First-principles data

| Crystal | Space group | Case | Functional | Remark | Result |
|---|---|---|---|---|---|
| Ga2TaGe2 | P4mm, #99 | spin polarisation off | r²SCAN | - | D_calc 8.22 g/cm³; cohesion energy 4.22 eV/atom; DOS at the Fermi level 0.261 per eV per atom |
| In0.8125Ga0.1875P/GaAs0.3125Sb0.6875 on InP(110) | - | - | HSE06 + SOC | - | conduction band offset ΔE_c (positive if lower in In0.8125Ga0.1875P) 0.363 eV; valence band offset ΔE_v (positive if lower in GaAs0.3125Sb0.6875) -0.980 eV; calculated energy gap of In0.8125Ga0.1875P 1.31 eV; calculated energy gap of GaAs0.3125Sb0.6875 0.693 eV |
| VPd5Au2 | Pbam | - | r²SCAN | - | V-3d N(E_F) per eV per V atom 1.23; Pd-4d N(E_F) per eV per Pd atom 0.40; Au-5d N(E_F) per eV per Au atom 0.11 |
| Hf7ZrO16 | P-1 | interstitial Hf, in the growth that favours it most | r2SCAN with HSE06 band edges | further charges may be stable | formation energy E_f of the defect with charge +4 for a Fermi level at the top of the valence band -10.19 eV; formation energy E_f of the defect with charge +3 for a Fermi level at the top of the valence band -6.92 eV |
| SnZn2SiP4 | I-4, #82 | - | r²SCAN | - | E above hull 9 meV per atom; cohesion energy 3.38 eV/atom; D_calc 4.03 g/cm³; spin-orbit-corrected formation energy per atom -0.330 eV/atom |
| CdLa2O2Se2 | P42/nmc, #137 | - | r2SCAN shifted to the HSE06 gap | - | E_onset (direct absorption, α = 1/μm) 3.08 eV; calculated absorption threshold measured from the band-gap energy 0.05 eV; E_onset (direct absorption, α = 10/μm) 3.70 eV; direct optical absorption coefficient α at λ = 589 nm 0.00 per μm; ideal solar conversion efficiency of a 0.5 micron thick PV cell without phonon-assisted absorption 3.6 % |
| Cu3RuLa2Ge4 | P-4m2, #115 | - | r²SCAN | - | mean Bader charge on lanthanum atoms 1.54 e; mean Bader charge on ruthenium atoms -0.60 e; mean Bader charge on copper atoms -0.27 e; mean Bader charge on germanium atoms -0.42 e |
| 2H-tungsten(IV) selenide | - | valence-band holes | HSE06 + SOC | - | peak τ-scaled power factor σS²/τ at room temperature 11 ×10¹⁰ W/(m K² s); peak τ-scaled power factor σS²/τ at 600 K 25 ×10¹⁰ W/(m K² s); peak τ-scaled power factor σS²/τ at 900 K 38 ×10¹⁰ W/(m K² s) |
| CIPS (copper indium phosphorus sulfide) | - | - | r2SCAN+rVV10 | - | Pugh's ratio B/G 1.65; longitudinal sound velocity 4.26 km/s; transverse elastic wave velocity v_t 2.47 km/s; v_m 2.74 km/s; Debye temperature T_D 295 K; minimum lattice thermal conductivity 0.67 W m-1 K-1 |
| GaInCl6 | C2, #5 | - | GW (G0W0 from HSE06) | - | absorption edge at α = 10 μm⁻¹ 6.959 eV; reflectance at 589 nm 7.690 %; index of refraction at 589 nm 1.767; optical extinction coefficient at a wavelength of 589 nm 0.000; index of refraction at 193 nm 2.103; optical extinction coefficient at a wavelength of 193 nm 0.000 |
| Pt2La2SiGe3 | Amm2, #38 | uniaxial strain ∥ [001]: +3%, transverse dimensions constant | PBEsol | - | D(E) averaged from about 0.2 eV below to about 0.2 eV above E_F 0.369 states/eV per atom; σ_uniaxial (tensile > 0) 4.940 GPa |
| interface between cobalt aluminide and boron phosphide (110) | - | - | r²SCAN | - | interface energy 2.13 J/m^2 |
| IrNi3La2 | R-3m, #166 | (02-21) surface plane, spin polarisation off | r²SCAN | - | surface energy 1.22 J/m^2 |
| Sc2SeS2 | Immm, #71 | - | r2SCAN + SOC | - | 900 K thermoelectric power (TEP) without doping -39 μV/K |
| Cu2HoGdO2Se2 | P4mm, #99 | - | r²SCAN | 4f levels left out | E above hull 8 meV per atom; D_calc 8.09 g/cm³; net moment μ_net not counting the holmium 4f electrons 0.00 μB per formula unit |
| Hf2Pd3Zn2 | C2/m | - | r²SCAN | - | ε_2 at 0.5 eV excluding the intraband (Drude) term 86; ε_2 at 0.75 eV excluding the intraband (Drude) term 55; ε_2 at 1 eV excluding the intraband (Drude) term 37; ε_2 at 1.25 eV excluding the intraband (Drude) term 28; ε_2 at 1.5 eV excluding the intraband (Drude) term 20; ε_2 at 2 eV excluding the intraband (Drude) term 15 |
| SrPt2SiAl | I-4m2, #119 | - | LAK | - | D(E) averaged from about 0.2 eV below to about 0.2 eV above E_F 0.446 states/eV per atom |
| RbCsHOCl | P1, #1 | +1.5% biaxial strain parallel to (001), zero out-of-plane strain | G0W0+BSE | - | ground-state direct-exciton binding energy 1.137 eV; excitation energy of the lowest-lying bright excitonic state 4.918 eV; index of refraction at 589 nm (excitons included) 1.611 |
| PdNb3Ta4 | P4/mmm, #123 | - | r²SCAN | - | mean Bader charge on tantalum atoms 0.21 e; mean Bader charge on niobium atoms 0.13 e; mean Bader charge on palladium atoms -1.23 e |
| Lu3C | Immm, #71 | at the lattice parameters of Y3C | PBEsol | - | average nearest-neighbor distance 2.432 angstrom; ⟨d⟩ from the Lu site to its 2 NNs 2.437 angstrom |
| Mn8Ca6Sr2O21 | P1, #1 | - | r2SCAN+U | - | ω_p 1.65 eV; v_F,rms 3.59 ×10⁵ m/s; interconnect figure of merit ρλ 68.3 ×10⁻¹⁶ Ω m²; smallest principal plasma frequency 1.17 eV; Drude plasma energy (maximum over directions) 2.33 eV; product of resistivity and electron mean free path along the most favourable axis 36.3 ×10⁻¹⁶ Ω m² |
| Dion–Jacobson Ta2NdCsO7 | P4/mmm, #123 | valence-band holes | HSE06 | - | peak τ-scaled power factor σS²/τ at room temperature 12 ×10¹⁰ W/(m K² s); peak τ-scaled power factor σS²/τ at 600 K 27 ×10¹⁰ W/(m K² s); peak τ-scaled power factor σS²/τ at 900 K 39 ×10¹⁰ W/(m K² s) |
| Fm-3m RbI(110) on P42/mnm TiO2(110) | - | - | r2SCAN+rVV10 with HSE06 band edges | - | valence band offset ΔE_v (positive if lower in TiO2) 1.75 eV; conduction band offset ΔE_c (positive if lower in TiO2) 2.98 eV |
| KLiSi2O5 | P21 | at 600 K | r²SCAN | - | median speed of heat-carrying phonons along the lowest-κ direction 1.6 km/s; median relaxation time of heat-carrying phonons along the lowest-κ direction 0.93 ps |
| ZnCuPdLa | R3m, #160 | In substitutional on Zn (In_Zn), substitution level 1/8 | OFR2 | - | D(E) averaged from about 0.4 eV below to about 0.4 eV above E_F 0.594 states/eV per atom |
| AgMoO6P | P21/c, #14 | F substitutional on O (F_O), on the 4e position, fractional coordinates 0.04, 0.16, 0.76 | HSE06 | - | E(0/+) - E_VBM 1.77 eV; E_CBM - E(0/+) 1.58 eV |
| BaSr3Ir2 | C2/m | - | r2SCAN+rVV10 | - | ω_p 1.70 eV; v_F,rms 2.56 ×10⁵ m/s; interconnect figure of merit ρλ 46.7 ×10⁻¹⁶ Ω m²; smallest principal plasma frequency 1.38 eV; Drude plasma energy (maximum over directions) 2.02 eV; product of resistivity and electron mean free path along the most favourable axis 33.6 ×10⁻¹⁶ Ω m² |
| Be2SrN2 | I4/mcm, #140 | interstitial Sr (Sr_i) | r2SCAN with HSE06 band edges | - | E(+/2+) - E_VBM 2.50 eV; E_CBM - E(+/2+) 0.56 eV; E(0/+) - E_VBM 2.95 eV; E_CBM - E(0/+) 0.12 eV |
| Al3CuNiLiY3 | P-6, #174 | - | r²SCAN | - | D(E) averaged from about 0.2 eV below to about 0.2 eV above E_F 0.765 states/eV per atom |
| Fe2Sb3 | R-3c | +0.75% biaxial strain in the (0001) plane | r2SCAN+rVV10 | doubtful | mean atomic volume 20.8 A^3/atom |
| CuY3SiSe7 | P63, #173 | T = 300 K | r²SCAN | - | phonon frequency at 50% of cumulative κ_lat (grain size 100 nm) 39 cm^-1; phonon frequency at 90% of cumulative κ_lat (grain size 100 nm) 127 cm^-1 |
| Cu2HgF4 | C2/c | - | r²SCAN | - | ⟨V_Bader⟩(Cu) 11.0 Å³; ⟨V_Bader⟩(Hg) 28.5 Å³; ⟨V_Bader⟩(F) 13.8 Å³ |